{"compound": "CdZnSn₂As₄", "space_group": "#82", "method": "r2SCAN+rVV10", "vibrational free energy (50 K) [meV/atom]": 27, "vibrational free energy (100 K) [meV/atom]": 22, "vibrational free energy (200 K) [meV/atom]": -1, "vibrational free energy (298 K) [meV/atom]": -35, "vibrational free energy (600 K) [meV/atom]": -183, "vibrational free energy (1000 K) [meV/atom]": -437}
{"compound": "LiBeP", "space_group": "P4/nmm", "method": "r²SCAN", "vibrational free energy (50 K) [meV/atom]": 62, "vibrational free energy (100 K) [meV/atom]": 61, "vibrational free energy (200 K) [meV/atom]": 54, "vibrational free energy (298 K) [meV/atom]": 40, "vibrational free energy (600 K) [meV/atom]": -43, "vibrational free energy (1000 K) [meV/atom]": -208}
{"compound": "CrWF₆", "space_group": "#148", "method": "r2SCAN+U", "vibrational free energy (50 K) [meV/atom]": 56, "vibrational free energy (100 K) [meV/atom]": 55, "vibrational free energy (200 K) [meV/atom]": 43, "vibrational free energy (298 K) [meV/atom]": 24, "vibrational free energy (600 K) [meV/atom]": -73, "vibrational free energy (1000 K) [meV/atom]": -259}
{"compound": "ZnSnAs₂", "space_group": "#115", "method": "r2SCAN+rVV10", "vibrational free energy (50 K) [meV/atom]": 29, "vibrational free energy (100 K) [meV/atom]": 24, "vibrational free energy (298 K) [meV/atom]": -31, "vibrational free energy (600 K) [meV/atom]": -173, "vibrational free energy (1000 K) [meV/atom]": -422}
{"compound": "Cs₃W₂Cl₉", "space_group": "#194", "method": "r2SCAN+U+rVV10", "vibrational free energy (50 K) [meV/atom]": 25, "vibrational free energy (100 K) [meV/atom]": 19, "vibrational free energy (200 K) [meV/atom]": -7, "vibrational free energy (298 K) [meV/atom]": -43, "vibrational free energy (600 K) [meV/atom]": -199, "vibrational free energy (1000 K) [meV/atom]": -465}
{"compound": "Zn3BeS4", "space_group": "P-43m", "method": "r²SCAN", "vibrational free energy (50 K) [meV/atom]": 47, "vibrational free energy (100 K) [meV/atom]": 45, "vibrational free energy (200 K) [meV/atom]": 32, "vibrational free energy (298 K) [meV/atom]": 10, "vibrational free energy (600 K) [meV/atom]": -98, "vibrational free energy (1000 K) [meV/atom]": -298}
{"compound": "Ag2PdF5", "space_group": "C2/c", "method": "r²SCAN", "vibrational free energy (50 K) [meV/atom]": 39, "vibrational free energy (100 K) [meV/atom]": 34, "vibrational free energy (200 K) [meV/atom]": 15, "vibrational free energy (298 K) [meV/atom]": -14, "vibrational free energy (600 K) [meV/atom]": -144, "vibrational free energy (1000 K) [meV/atom]": -375}
{"compound": "Magnéli phase V₃O₅", "space_group": "#13", "method": "r2SCAN+U", "vibrational free energy (50 K) [meV/atom]": 73, "vibrational free energy (100 K) [meV/atom]": 72, "vibrational free energy (200 K) [meV/atom]": 66, "vibrational free energy (298 K) [meV/atom]": 54, "vibrational free energy (600 K) [meV/atom]": -19, "vibrational free energy (1000 K) [meV/atom]": -171}
{"compound": "InRhF6", "space_group": "R-3", "method": "r²SCAN", "vibrational free energy (50 K) [meV/atom]": 55, "vibrational free energy (100 K) [meV/atom]": 53, "vibrational free energy (200 K) [meV/atom]": 41, "vibrational free energy (298 K) [meV/atom]": 21, "vibrational free energy (600 K) [meV/atom]": -78, "vibrational free energy (1000 K) [meV/atom]": -267}
{"compound": "MgGe2O5", "space_group": "P-1", "method": "r²SCAN", "vibrational free energy (50 K) [meV/atom]": 79, "vibrational free energy (100 K) [meV/atom]": 78, "vibrational free energy (200 K) [meV/atom]": 72, "vibrational free energy (298 K) [meV/atom]": 60, "vibrational free energy (600 K) [meV/atom]": -11, "vibrational free energy (1000 K) [meV/atom]": -160}
{"compound": "Ba₂CoInO₅", "space_group": "#4", "method": "r2SCAN+U", "vibrational free energy (50 K) [meV/atom]": 49, "vibrational free energy (100 K) [meV/atom]": 46, "vibrational free energy (200 K) [meV/atom]": 32, "vibrational free energy (298 K) [meV/atom]": 9, "vibrational free energy (600 K) [meV/atom]": -101, "vibrational free energy (1000 K) [meV/atom]": -303}
{"compound": "HfNi₄P₂", "space_group": "#136", "method": "r²SCAN", "vibrational free energy (50 K) [meV/atom]": 42, "vibrational free energy (100 K) [meV/atom]": 39, "vibrational free energy (200 K) [meV/atom]": 26, "vibrational free energy (298 K) [meV/atom]": 2, "vibrational free energy (600 K) [meV/atom]": -111, "vibrational free energy (1000 K) [meV/atom]": -320}
{"compound": "ZrCuSiAs-type LaZnAsO", "space_group": "#129", "method": "r²SCAN", "vibrational free energy (50 K) [meV/atom]": 36, "vibrational free energy (100 K) [meV/atom]": 32, "vibrational free energy (200 K) [meV/atom]": 13, "vibrational free energy (298 K) [meV/atom]": -15, "vibrational free energy (600 K) [meV/atom]": -145, "vibrational free energy (1000 K) [meV/atom]": -375}
{"compound": "warwickite MgGaO(BO₃)", "method": "r²SCAN", "vibrational free energy (50 K) [meV/atom]": 94, "vibrational free energy (100 K) [meV/atom]": 93, "vibrational free energy (200 K) [meV/atom]": 88, "vibrational free energy (298 K) [meV/atom]": 77, "vibrational free energy (600 K) [meV/atom]": 12, "vibrational free energy (1000 K) [meV/atom]": -126}
{"compound": "NiS₂O₆F₂", "space_group": "#147", "method": "r2SCAN+U+rVV10", "vibrational free energy (50 K) [meV/atom]": 94, "vibrational free energy (100 K) [meV/atom]": 92, "vibrational free energy (200 K) [meV/atom]": 83, "vibrational free energy (298 K) [meV/atom]": 68, "vibrational free energy (600 K) [meV/atom]": -11, "vibrational free energy (1000 K) [meV/atom]": -165}
{"compound": "CaZr₂TeO₈", "space_group": "#65", "method": "r²SCAN", "vibrational free energy (50 K) [meV/atom]": 69, "vibrational free energy (100 K) [meV/atom]": 68, "vibrational free energy (200 K) [meV/atom]": 60, "vibrational free energy (298 K) [meV/atom]": 45, "vibrational free energy (600 K) [meV/atom]": -38, "vibrational free energy (1000 K) [meV/atom]": -202}
{"compound": "AlVO₄", "space_group": "#63", "method": "r²SCAN", "vibrational free energy (50 K) [meV/atom]": 86, "vibrational free energy (100 K) [meV/atom]": 85, "vibrational free energy (200 K) [meV/atom]": 80, "vibrational free energy (298 K) [meV/atom]": 69, "vibrational free energy (600 K) [meV/atom]": 2, "vibrational free energy (1000 K) [meV/atom]": -139}
{"compound": "InTa7O19", "space_group": "P-6c2", "method": "r²SCAN", "vibrational free energy (50 K) [meV/atom]": 69, "vibrational free energy (100 K) [meV/atom]": 67, "vibrational free energy (200 K) [meV/atom]": 57, "vibrational free energy (298 K) [meV/atom]": 40, "vibrational free energy (600 K) [meV/atom]": -48, "vibrational free energy (1000 K) [meV/atom]": -220}
{"compound": "tetragonal HfO₂", "method": "r²SCAN", "vibrational free energy (50 K) [meV/atom]": 66, "vibrational free energy (100 K) [meV/atom]": 64, "vibrational free energy (200 K) [meV/atom]": 54, "vibrational free energy (298 K) [meV/atom]": 36, "vibrational free energy (600 K) [meV/atom]": -55, "vibrational free energy (1000 K) [meV/atom]": -230}
{"compound": "RbClO₄", "space_group": "#62", "method": "r²SCAN", "vibrational free energy (50 K) [meV/atom]": 80, "vibrational free energy (100 K) [meV/atom]": 75, "vibrational free energy (200 K) [meV/atom]": 58, "vibrational free energy (298 K) [meV/atom]": 33, "vibrational free energy (600 K) [meV/atom]": -74, "vibrational free energy (1000 K) [meV/atom]": -269}
{"compound": "BaZnS₂", "space_group": "#62", "method": "r2SCAN+rVV10", "vibrational free energy (50 K) [meV/atom]": 30, "vibrational free energy (100 K) [meV/atom]": 25, "vibrational free energy (200 K) [meV/atom]": 4, "vibrational free energy (298 K) [meV/atom]": -28, "vibrational free energy (600 K) [meV/atom]": -168, "vibrational free energy (1000 K) [meV/atom]": -414}
{"compound": "CaIn₂O₄", "space_group": "#227", "method": "r²SCAN", "vibrational free energy (50 K) [meV/atom]": 58, "vibrational free energy (100 K) [meV/atom]": 57, "vibrational free energy (200 K) [meV/atom]": 47, "vibrational free energy (298 K) [meV/atom]": 30, "vibrational free energy (600 K) [meV/atom]": -62, "vibrational free energy (1000 K) [meV/atom]": -241}
{"compound": "Ba₃LaInSe₆", "space_group": "#167", "method": "r2SCAN+rVV10", "vibrational free energy (50 K) [meV/atom]": 19, "vibrational free energy (100 K) [meV/atom]": 13, "vibrational free energy (200 K) [meV/atom]": -15, "vibrational free energy (298 K) [meV/atom]": -55, "vibrational free energy (600 K) [meV/atom]": -220, "vibrational free energy (1000 K) [meV/atom]": -499}
{"compound": "YScCr2O8", "space_group": "F222", "method": "r2SCAN+U", "vibrational free energy (50 K) [meV/atom]": 70, "vibrational free energy (100 K) [meV/atom]": 68, "vibrational free energy (200 K) [meV/atom]": 59, "vibrational free energy (298 K) [meV/atom]": 42, "vibrational free energy (600 K) [meV/atom]": -44, "vibrational free energy (1000 K) [meV/atom]": -214}
{"compound": "MgCdZn₂S₄", "space_group": "#121", "method": "r²SCAN", "vibrational free energy (50 K) [meV/atom]": 39, "vibrational free energy (100 K) [meV/atom]": 35, "vibrational free energy (200 K) [meV/atom]": 19, "vibrational free energy (298 K) [meV/atom]": -8, "vibrational free energy (600 K) [meV/atom]": -130, "vibrational free energy (1000 K) [meV/atom]": -351}
{"compound": "CdC₂H₃PO₃·H₂O", "space_group": "#31", "method": "r2SCAN+rVV10", "vibrational free energy (50 K) [meV/atom]": 175, "vibrational free energy (100 K) [meV/atom]": 173, "vibrational free energy (200 K) [meV/atom]": 165, "vibrational free energy (298 K) [meV/atom]": 152, "vibrational free energy (600 K) [meV/atom]": 89, "vibrational free energy (1000 K) [meV/atom]": -38}
{"compound": "La4Bi2O9", "space_group": "P1", "method": "r²SCAN", "vibrational free energy (50 K) [meV/atom]": 46, "vibrational free energy (100 K) [meV/atom]": 43, "vibrational free energy (200 K) [meV/atom]": 28, "vibrational free energy (298 K) [meV/atom]": 3, "vibrational free energy (600 K) [meV/atom]": -112, "vibrational free energy (1000 K) [meV/atom]": -322}
{"compound": "monoclinic GeAs", "method": "r2SCAN+rVV10", "vibrational free energy (50 K) [meV/atom]": 33, "vibrational free energy (100 K) [meV/atom]": 29, "vibrational free energy (200 K) [meV/atom]": 10, "vibrational free energy (298 K) [meV/atom]": -20, "vibrational free energy (600 K) [meV/atom]": -153, "vibrational free energy (1000 K) [meV/atom]": -388}
{"compound": "Mg₃ZnS₄", "space_group": "#215", "method": "r²SCAN", "vibrational free energy (50 K) [meV/atom]": 44, "vibrational free energy (100 K) [meV/atom]": 42, "vibrational free energy (200 K) [meV/atom]": 29, "vibrational free energy (298 K) [meV/atom]": 6, "vibrational free energy (600 K) [meV/atom]": -104, "vibrational free energy (1000 K) [meV/atom]": -308}
{"compound": "La₃MgAlSe₇", "space_group": "#173", "method": "r2SCAN+rVV10", "vibrational free energy (50 K) [meV/atom]": 27, "vibrational free energy (100 K) [meV/atom]": 22, "vibrational free energy (200 K) [meV/atom]": 0.0, "vibrational free energy (298 K) [meV/atom]": -33, "vibrational free energy (600 K) [meV/atom]": -179, "vibrational free energy (1000 K) [meV/atom]": -431}
{"compound": "Co₃Sb₄O₆F₆", "space_group": "#146", "method": "r2SCAN+U", "vibrational free energy (50 K) [meV/atom]": 51, "vibrational free energy (100 K) [meV/atom]": 48, "vibrational free energy (200 K) [meV/atom]": 34, "vibrational free energy (298 K) [meV/atom]": 12, "vibrational free energy (600 K) [meV/atom]": -97, "vibrational free energy (1000 K) [meV/atom]": -298}
{"compound": "C₂H₄N₈O₂Zn", "space_group": "#15", "method": "r2SCAN+rVV10", "vibrational free energy (50 K) [meV/atom]": 168, "vibrational free energy (100 K) [meV/atom]": 167, "vibrational free energy (200 K) [meV/atom]": 161, "vibrational free energy (298 K) [meV/atom]": 150, "vibrational free energy (600 K) [meV/atom]": 93, "vibrational free energy (1000 K) [meV/atom]": -25}